Simulation summary

zinc-blende AlP [F-43m], Co_Al, at the chemical potential limit most favorable to the defect by r2SCAN with HSE06 band edges -> formation energy E_f of the defect with charge +2 for a Fermi level at the top of the valence band 1.64 eV, formation energy E_f of the defect with charge +1 for a Fermi level at the top of the valence band 1.62 eV, formation energy E_f of the defect with charge 0 for a Fermi level at the top of the valence band 2.05 eV, formation energy E_f of the defect with charge -1 for a Fermi level at the top of the valence band 2.93 eV, formation energy E_f of the defect with charge -2 for a Fermi level at the top of the valence band 5.61 eV
Cc dicopper tin trisulfide (010) grown on Cc gallium(III) selenide (010) by r2SCAN+rVV10 -> ideal work of separation (W_sep) 1.12 J/m^2, minimum distance across the interface d_min 2.30 Å, potential step due to the interface dipole 0.70 eV
Bi2MnSnO6 [R3], at 300 K by r2SCAN+U -> percentage ratio of third-order to harmonic forces under classical thermal sampling 16, percentage share of four-phonon interactions in the scattering of heat-conducting phonons 12, off-diagonal contribution to lattice thermal conductivity in percent 16
α-PbO2-type SnO2 [Pbcn], holes by r2SCAN with spin–orbit coupling -> thermopower S with 1e+18 carriers/cm³ at 900 K 929 μV K⁻¹, thermopower S with 1e+19 carriers/cm³ at 900 K 731 μV K⁻¹, thermopower S with 1e+20 carriers/cm³ at 900 K 533 μV K⁻¹, thermopower S with 1e+21 carriers/cm³ at 900 K 334 μV K⁻¹
rucklidgeite (PbBi₂Te₄) by r2SCAN+rVV10 and r2SCAN -> conduction-band Fröhlich electron–phonon coupling constant 0.339, polaron binding energy E_pol (electron) 5.0 meV, electron polaron mass 0.15 m_e, Fröhlich coupling constant α for holes 0.368, polaron binding energy Ep (holes) 5.4 meV, hole-polaron mass m_pol 0.18 m_e
MnPt₂ [I4/mmm], (107) surface plane by r²SCAN -> electron work function 5.04 eV
glassy Zr₀.₆₆Sr₀.₁₈Al₀.₁₆O₁.₇₄ by r2SCAN+rVV10 (remark: a learned potential made the glass) -> mean Born effective charge of aluminum 2.95 e, mean Born effective charge of oxygen -2.40 e, mean Born effective charge of strontium 2.62 e, mean Born effective charge of zirconium 4.90 e
MnAlTe₄ [P2/m], isolated sheet, thickness of 2 layers by rev-vdW-DF2 (remark: doubtful) -> density of states within about 0.2 eV of the Fermi energy 0.450 states/eV per atom
Pt8Al21 [I41/a] by r²SCAN -> mean Pt Bader volume 36.3 Å³, mean Al Bader volume 7.6 Å³
Tl₃TmY₂S₆ [C2/m] by r2SCAN+rVV10 -> hole effective mass mh* normal to the (001) plane 0.20 m_e, mh* along b 0.62 m_e, hole effective mass along the a axis 0.62 m_e
K₃La₂CeSe₆ [C2/m] by r2SCAN+rVV10 -> electron effective mass at 2° from the a axis 9.1 m_e, electron effective mass along b 9.6 m_e, electron m* at 2° relative to the a–b plane normal 17 m_e
Y₂MgCu₂ [C2/c] by r²SCAN -> ρλ along the worst axis 20.7 ×10⁻¹⁶ Ω m²